Simulation summary

Calculations on Ti$_7$GaN$_2$ (space group Fm$\bar{3}$m, #225) with r²SCAN yield a NN Ti–N separation of 2.06 Å, a NN Ti–Ga separation of 2.92 Å and a Ti–Ti nearest-neighbor distance of 2.92 Å. Calculations on Li2MgMn3O8 (space group P4332) with r2SCAN+U yield a NN Mn–O separation of 1.88 Å, a NN Li–O separation of 1.94 Å and a NN Mg–O separation of 2.07 Å. Calculations on PtCu$_8$Au$_2$ (space group Immm, #71) with r²SCAN yield a Cu–Cu nearest-neighbor distance of 2.51 Å, a NN Cu–Au separation of 2.56 Å and a NN Pt–Cu separation of 2.56 Å. Calculations on La$_2$Ru$_2$Cu (space group Immm, #71) with r²SCAN yield a NN Ru–Cu separation of 2.68 Å and a NN La–Ru separation of 2.79 Å. Calculations on La4CuGe3 (space group Pmm2) with r²SCAN yield a NN Cu–Ge separation of 2.54 Å, a Ge–Ge nearest-neighbor distance of 2.70 Å, a NN La–Cu separation of 3.15 Å and a NN La–Ge separation of 3.16 Å. With r²SCAN, we obtain for BaGe$_7$P$_{12}$ (space group R$\bar{3}$, #148) a P–P nearest-neighbor distance of 2.19 Å, a NN Ge–P separation of 2.30 Å and a NN Ba–P separation of 3.54 Å. Calculations on Na$_2$DyWO$_4$(PO$_4$) (space group Ibca, #73) with r²SCAN yield a NN P–O separation of 1.53 Å, a NN W–O separation of 1.77 Å, a NN Dy–O separation of 2.27 Å and a NN Na–O separation of 2.27 Å. Calculations on Y7Co2Bi2 (space group Imm2) with r²SCAN yield a NN Y–Co separation of 2.82 Å and a NN Y–Bi separation of 3.17 Å. Calculations on Ba$_2$Ag$_2$CuZnF$_{14}$ (space group C2/c, #15) with r2SCAN+U yield a NN Cu–F separation of 1.91 Å, a NN Zn–F separation of 2.02 Å, a NN Ag–F separation of 2.06 Å and a NN Ba–F separation of 2.66 Å. With r²SCAN, we obtain for Ra$_2$PbO$_4$ (space group I4/mmm, #139) a NN Pb–O separation of 2.16 Å and a NN Ra–O separation of 2.70 Å. Calculations on Co5Pt4 (space group I4/mmm) with r²SCAN yield a Co–Co nearest-neighbor distance of 2.47 Å and a NN Co–Pt separation of 2.52 Å. Calculations on CoRuGa2 (space group P4/mmm) with r²SCAN yield a NN Co–Ga separation of 2.52 Å and a NN Ru–Ga separation of 2.57 Å. With r²SCAN, we obtain for Co$_6$RhPt (space group P4/mmm, #123) a Co–Co nearest-neighbor distance of 2.56 Å, a NN Co–Rh separation of 2.56 Å and a NN Co–Pt separation of 2.57 Å. With r2SCAN+rVV10, we obtain for BaH$_2$S$_8$ (space group P$\bar{1}$, #2) a NN H–S separation of 1.36 Å, a S–S nearest-neighbor distance of 2.06 Å and a NN Ba–S separation of 3.16 Å. Calculations on Ca$_6$Sn$_2$O (space group Fm$\bar{3}$m, #225) with r²SCAN yield a NN Ca–O separation of 2.40 Å and a NN Ca–Sn separation of 3.48 Å. Calculations on ordered Zr$_{0.75}$Ti$_{0.25}$O$_2$ (space group I$\bar{4}$2m, #121) with r²SCAN yield a NN Ti–O separation of 1.85 Å and a NN Zr–O separation of 2.05 Å. Calculations on Rb3CoCl5 (space group I4/mcm) with r2SCAN+U+rVV10 yield a NN Co–Cl separation of 2.26 Å and a NN Rb–Cl separation of 3.21 Å. With r²SCAN, we obtain for NaAgCu$_2$Se$_2$ (space group P$\bar{3}$m1, #164) a NN Cu–Se separation of 2.40 Å, a NN Ag–Cu separation of 2.80 Å and a NN Na–Se separation of 3.06 Å. Calculations on Ra$_2$CeUO$_6$ (space group Fm$\bar{3}$m, #225) with r2SCAN+U yield a NN U–O separation of 2.15 Å, a NN Ce–O separation of 2.35 Å and a NN Ra–O separation of 3.18 Å. With r²SCAN, we obtain for YAlGeO$_5$ (space group Pbam, #55) a NN Ge–O separation of 1.75 Å, a NN Al–O separation of 1.88 Å and a NN Y–O separation of 2.28 Å. Calculations on K3Bi2(AsO4)3 (space group C2/c) with r²SCAN yield a NN As–O separation of 1.67 Å, a NN Bi–O separation of 2.23 Å and a NN K–O separation of 2.68 Å. Calculations on ThTaN3 (space group Pm-3m) with r²SCAN yield a NN Ta–N separation of 2.02 Å and a NN Th–N separation of 2.86 Å. Calculations on Ca3Ni2In5 (space group P4/mbm) with r²SCAN yield a NN Ni–In separation of 2.70 Å, a NN Ca–Ni separation of 3.03 Å and a NN Ca–In separation of 3.19 Å. With r²SCAN, we obtain for Mg2NiPt9 (space group P4/mmm) a NN Ni–Pt separation of 2.72 Å, a Pt–Pt nearest-neighbor distance of 2.72 Å and a NN Mg–Pt separation of 2.76 Å.